Calculated properties

Q: What does r2SCAN meta-GGA give for orthorhombic Y3Cu2Ga3 (Cmcm)?
A: The shear elastic modulus is 49.0 GPa, the tensile modulus is 123 GPa, the transverse contraction ratio is 0.25, the ρ_calc is 6.24 g/cm3, the bulk modulus under hydrostatic loading is 82.2 GPa and the universal anisotropic index is 0.11.

Q: What does r²SCAN+rVV10 give for orthorhombic K8P2S (Immm)?
A: The energy above the convex hull is 21 meV/atom, the cohesive energy per atom is 2.18 eV atom⁻¹ and the ρ_calc is 1.96 g/cm3.

Q: What does r²SCAN+rVV10 give for HgIn4I2Cl2 (C2/m)?
A: The effective mass of holes at 6° to the c-axis is 0.13 m0, the hole mass along the b-axis is 0.17 m0 and the hole effective mass m_h* at 6° from the (100) normal is 4.3 m0.

Task: estimate the r²SCAN with HSE06 band edges result for NiSi on AlGaN2(10-10) (remark: this method failed its lab check).
Answer: n-type SBH 1.39 eV and p-type SBH 2.79 eV

Task: estimate the HSE06 hybrid DFT result for orthorhombic Pd3Au2Al (Cmmm).
Answer: calculated band-gap energy 0.00 eV

Task: estimate the r²SCAN+rVV10 with HSE06 band edges result for the Cu2GeSe3(010)/MoO3(100) heterojunction.
Answer: valence band lineup (film measured from the substrate) 2.59 eV and conduction band lineup (film measured from the substrate) -0.13 eV

Q: What does r²SCAN with HSE06 band edges give for a Li-for-Zn substitution in cubic ordered Mg0.25Zn0.75S (P-43m) (remark: further charges may be stable)?
A: The (1-/0) level relative to the valence band maximum is 0.50 eV and the (1-/0) level's depth below the conduction band minimum is 3.07 eV.

Q: What does r2SCAN meta-GGA give for ZnHg3S4 (Amm2) (remark: without LO-TO splitting)?
A: The maximum zone-center phonon frequency (no LO-TO splitting) is 311 cm-1.

Q: What does r2SCAN meta-GGA give for hexagonal ScInO3 (P63/mmc) (300 K)?
A: The frequency at 50% cumulative lattice thermal conductivity is 97 cm-1 and the frequency at 90% cumulative lattice thermal conductivity is 272 cm-1.

Q: What does r2SCAN meta-GGA give for CdMo6S8 (R-3)?
A: The ΔE_f is -0.79 eV atom⁻¹.

Task: estimate the HSE12s+SOC result for tetragonal Hg2Cd2S2TeSe (P4/mmm).
Answer: calculated band-gap energy 0.00 eV

Q: What does GGA-PBEsol give for SrPtO3 (Imma) (+1% biaxial strain in the (100) plane) (remark: without LO-TO splitting)?
A: The maximum zone-center phonon frequency (no LO-TO splitting) is 609 cm-1.